{"formula": "hexagonal Zr3O4F4", "sg": "P-6", "xc": "DFT (r2SCAN)", "enthalpy of formation [eV/atom]": -3.78}